DFT results

Os(0001) on MgF2(101) (rutile structure)
functional: r²SCAN+rVV10
equilibrium interface separation deq: 2.22 Å

Ag(001) in contact with AlF3(01−12) (rhombohedral trifluoride type)
functional: r²SCAN+rVV10
equilibrium interface separation deq: 2.12 Å

Pt(111) in contact with Ta-terminated TaB2(0001) (aluminium diboride type)
functional: r²SCAN+rVV10
equilibrium interface separation deq: 2.25 Å

Ni(001) in contact with Al2SiO5(001) (andalusite type)
functional: r²SCAN+rVV10
equilibrium interface separation deq: 1.39 Å

Sb(0001) in contact with GaN(10−10) (wurtzite type)
functional: r²SCAN+rVV10
equilibrium interface separation deq: 2.54 Å

Os(0001) in contact with HfO2(111) (baddeleyite structure)
functional: r²SCAN+rVV10
equilibrium interface separation deq: 1.77 Å

K(110) in contact with LaAlO3(10−10) (rhombohedral perovskite type)
functional: r²SCAN+rVV10
equilibrium interface separation deq: 1.70 Å

Ag(111) on CaWO4(001) (scheelite structure)
functional: r²SCAN+rVV10
equilibrium interface separation deq: 2.52 Å

Mo(110) in contact with YPO4(100) (zircon type)
functional: r²SCAN+rVV10
equilibrium interface separation deq: 2.06 Å

Re(0001) in contact with ZnF2(110) (rutile type)
functional: r²SCAN+rVV10
equilibrium interface separation deq: 2.12 Å

Na(110) on HfO2(001) (baddeleyite structure)
functional: r²SCAN+rVV10
equilibrium interface separation deq: 1.41 Å

Al3Sc(111) in contact with YAlO3(100) (orthorhombic perovskite type)
functional: r²SCAN+rVV10
equilibrium interface separation deq: 2.08 Å

Au(001) in contact with BaWO4(001) (scheelite type)
functional: r²SCAN+rVV10
equilibrium interface separation deq: 2.45 Å

NiAl(110) in contact with AlF3(01−12) (rhombohedral trifluoride type)
functional: r²SCAN+rVV10
equilibrium interface separation deq: 2.04 Å

NiAl(110) on La-ended La2SiO5(010) (X1 oxyorthosilicate structure)
functional: r²SCAN+rVV10
equilibrium interface separation deq: 2.21 Å

TiN(001) in contact with La2SiO5(−101) (X1 oxyorthosilicate type)
functional: r²SCAN+rVV10
equilibrium interface separation deq: 2.04 Å

Ag(111) in contact with LiTaO3(10−10) (lithium niobate type)
functional: r²SCAN+rVV10
equilibrium interface separation deq: 2.08 Å

Co(0001) on ZrO2(001) (baddeleyite structure)
functional: r²SCAN+rVV10
equilibrium interface separation deq: 1.45 Å

Cd(0001) in contact with SnO2-terminated BaSnO3(001) (cubic perovskite type)
functional: r²SCAN+rVV10
equilibrium interface separation deq: 2.45 Å

Pt(001) on Ti-ended CaTiO3(010) (orthorhombic perovskite structure)
functional: r²SCAN+rVV10
equilibrium interface separation deq: 1.97 Å

Ni(001) in contact with HfO2(210) (polar orthorhombic hafnia structure)
functional: r²SCAN+rVV10
equilibrium interface separation deq: 1.58 Å

Rh(111) in contact with LiF(001) (rock salt type)
functional: r²SCAN+rVV10
equilibrium interface separation deq: 2.76 Å

NiAl(110) in contact with SnO2(110) (rutile type)
functional: r²SCAN+rVV10
equilibrium interface separation deq: 1.55 Å

Co(0001) in contact with Zr-terminated SrZrO3(010) (orthorhombic perovskite type)
functional: r²SCAN+rVV10
equilibrium interface separation deq: 1.58 Å

Pd(001) on LiF(110) (rock salt structure)
functional: r²SCAN+rVV10
equilibrium interface separation deq: 2.40 Å